DFT results

When RbPu2SbS8 in Cm, No. 8 is calculated with HSE, the computed minimum direct band gap is 1.42 eV.

We ran HSE on MgAl2Te2Se2 in P1 and found that its computed minimum direct band gap is 3.20 eV, its bandgap calculated with spin–orbit coupling (SOC) is 3.01 eV and its computed minimum direct band gap with spin-orbit coupling is 3.04 eV.

When Tl2Pb2TeO6 in C2/m, No. 12 is calculated with HSE, the computed minimum direct band gap is 2.60 eV, the bandgap calculated with spin–orbit coupling (SOC) is 2.43 eV and the computed minimum direct band gap with spin-orbit coupling is 2.43 eV.

We ran HSE on C16H14Cl2Cu2N2O2 in P2_1/c, No. 14 and found that its computed minimum direct band gap is 2.80 eV and its bandgap calculated with spin–orbit coupling (SOC) is 2.79 eV.